With r²SCAN, we obtain for monoclinic Li2Cu2US4 (space group C2/m, no. 12) an abs(m_spin) on U (SOC) of 1.78 μ_B. Calculations on orthorhombic La3YbO4Se3 (space group Amm2, no. 38) with r²SCAN yield an abs(m_spin) on Yb (SOC) of 0.69 μ_B.